DFT results

Crystal; Symmetry; System; Method; Remark; Result
HfRuGe; P-62m; (11-21) surface, ending in 2 Ge over 2 Hf and, on the other side, ending in RuGe over Hf; r2SCAN meta-GGA; -; "average surface energy 1.82 J/m^2; tensile surface stress averaged over both faces and all in-plane directions 1.7 N/m"
PdPtZn; #8; -; r2SCAN meta-GGA; -; "Drude plasma frequency 5.74 eV; rms electron group velocity at EF 6.77 ×10⁵ m/s; product of electrical resistivity ρ and carrier mean free path λ 10.6 ×10⁻¹⁶ Ω m²; ωp,min 4.64 eV; ħω_p (max) 6.97 eV; electrical resistivity times electron mean free path (ρ·λ) for transport along the best axis 6.72 ×10⁻¹⁶ Ω m²"
MgZn2O3; #9; -; r2SCAN meta-GGA; signs depend on the cell's orientation; "d11 coefficient 4.6 pC/N; d12 coefficient -4.6 pC/N; d13 coefficient 0.0 pC/N; d15 coefficient 6.2 pC/N; d24 coefficient 6.6 pC/N; d26 coefficient -9.0 pC/N"
Ni2W(CN)8; I4/mcm; -; r2SCAN meta-GGA; -; ε(0) 3.4